When Sc2CoRu (Fm-3m) is calculated with r²SCAN, the density of electronic states at εF is 0.70 per eV per atom.
When MgCoGa3 (Pnma) is calculated with r²SCAN, the density of electronic states at εF is 0.55 per eV per atom.
We ran r²SCAN+rVV10 on Sr6RhIr (C2/m) and found that its density of electronic states at εF is 0.61 per eV per atom.
We ran r²SCAN on HoPdAl (Pnma) and found that its density of electronic states at εF is 0.41 per eV per atom.
We ran r²SCAN+rVV10 on PdBiSb (P21/m) and found that its density of electronic states at εF is 0.44 per eV per atom.
We ran r²SCAN on Ni2IrPt (R-3m) and found that its density of electronic states at εF is 0.77 per eV per atom.
We ran r²SCAN on Ni14CuZn (Amm2) and found that its density of electronic states at εF is 1.05 per eV per atom.
We ran r²SCAN on Ca2CuSn (P4/mmm) and found that its density of electronic states at εF is 0.44 per eV per atom.
When NbCuZnGa (Pmmm) is calculated with r²SCAN, the density of electronic states at εF is 0.37 per eV per atom.
We ran r²SCAN on HfRh4 (I4/m) and found that its density of electronic states at εF is 0.72 per eV per atom.
When Ti3Nb2Ge4 (Pnma) is calculated with r²SCAN, the density of electronic states at εF is 0.28 per eV per atom.
When Ca5Si3F (I4/mcm) is calculated with r²SCAN, the density of electronic states at εF is 0.34 per eV per atom.
When CaLa2Rh9 (R-3m) is calculated with r²SCAN, the density of electronic states at εF is 1.01 per eV per atom.
We ran r²SCAN on Y6Rh5Pd (Cmmm) and found that its density of electronic states at εF is 0.49 per eV per atom.
We ran r²SCAN on Y3RuRh (P21/c) and found that its density of electronic states at εF is 0.62 per eV per atom.
We ran r²SCAN on La4RuRh (C2/c) and found that its density of electronic states at εF is 0.85 per eV per atom.
When NbVPd14 (P4/mmm) is calculated with r²SCAN, the density of electronic states at εF is 0.92 per eV per atom.
When Ba3Au4Al2 (C2/m) is calculated with r²SCAN, the density of electronic states at εF is 0.47 per eV per atom.
When Hf2Pd (Fd-3m) is calculated with r²SCAN, the density of electronic states at εF is 1.04 per eV per atom.
We ran r²SCAN on Ti4Zn5Ga (C2/m) and found that its density of electronic states at εF is 0.41 per eV per atom.
When Sc2Ni6B (R-3m) is calculated with r²SCAN, the density of electronic states at εF is 0.50 per eV per atom.
When PtB (P-1) is calculated with r²SCAN, the density of electronic states at εF is 0.20 per eV per atom.
We ran r²SCAN+rVV10 on SrPdSb2 (Cmcm) and found that its density of electronic states at εF is 0.36 per eV per atom.
We ran r²SCAN on Zr3NbMn8 (Cm) and found that its density of electronic states at εF is 0.74 per eV per atom.